Computed values

Q: What does r²SCAN give for CaAl2 deposited on SiGe(100)?
A: The specific interfacial energy is 0.49 J/m².

Task: estimate the r²SCAN result for NbCr2 on diamond(001).
Answer: specific interfacial energy 3.47 J/m²

Q: What does r²SCAN give for HfGe deposited on AlSb(001)?
A: The specific interfacial energy is 0.99 J/m².

Task: estimate the r²SCAN result for TaPd2 deposited on GaN(10-10).
Answer: specific interfacial energy 1.35 J/m²